DFT results

With DFT (r2SCAN), we obtain for BaTi2O5 (Pnma) an elastic tensor component C11 of 112 GPa, an elastic tensor component C12 of 85.1 GPa, an elastic tensor component C13 of 72.3 GPa, an elastic tensor component C22 of 243 GPa, an elastic tensor component C23 of 101 GPa and an elastic tensor component C33 of 173 GPa. Calculations on the Ru-Ag-Co-Al compound RuAgCo2Al4 (I4/mmm) with PET-OMat-S (machine-learned potential) (remark: without LO-TO splitting) yield an ω_max(Γ) of 351 cm^-1. With r2SCAN+rVV10, we obtain for lithium copper indium selenide (LiCuIn2Se4) (I-4) an electron effective mass in the ab plane of 0.13 m_e and an electron effective mass along [001] of 0.15 m_e. Calculations on the Ti-Cr-Ir-Ga compound TiCrIrGa (F-43m) with r2SCAN with spin–orbit coupling yield an anisotropy constant K of 1.16 MJ/m³ and a MCA energy of 0.41 meV per magnetic atom.